DFT results

[DFT (r2SCAN)] Ru₂PtBa₆O₁₂Cl₂ (#164): net magnetization = 0.0 μB/atom
[DFT (r2SCAN)] SrTl₂O₄ (#62): net magnetization = 0.0 μB/atom
[r²SCAN+U] FeSO₄F (#2): net magnetization = 0.0 μB/atom
[vdW-DF-cx] ZrMo2O8 (C2/m): net magnetization = 0.0 μB/atom
[optB86b-vdW] FeInLa₂O₆ (#148) (remark: not the ground state): net magnetization = 0.5 μB/atom
[r²SCAN+U] CoYB₅O₁₀ (#14): net magnetization = 0.2 μB/atom
[r²SCAN+U] Cu₇PbCa₈F₃₂ (#3) (remark: the magnetic order is undecided): net magnetization = 0.1 μB/atom
[hybrid DFT (HSE06)] AgNi₄La (#216), in the unit cell of LaPt₄Ag: net magnetization = 0.3 μB/atom
[r²SCAN+U] SrCaMnP₂O₈ (#2): net magnetization = 0.0 μB/atom
[DFT (r2SCAN)] CoFeTi₂ (#225): net magnetization = 0.2 μB/atom
[DFT (r2SCAN)] Ti6MnFe5 (Immm): net magnetization = 0.0 μB/atom
[DFT (r2SCAN)] La10Ir23 (P-3m1): net magnetization = 0.0 μB/atom
[DFT (r2SCAN)] MgMnW2O8 (P2), 1 + 1 superlattice (remark: not the ground state): net magnetization = 0.4 μB/atom
[r²SCAN+U] TiV2O6 (Cm): net magnetization = 0.0 μB/atom
[r²SCAN+U] NpCsGeI₆ (#5): net magnetization = 0.4 μB/atom
[DFT (r2SCAN)] Th₃Mn₂N₆ (#139): net magnetization = 0.0 μB/atom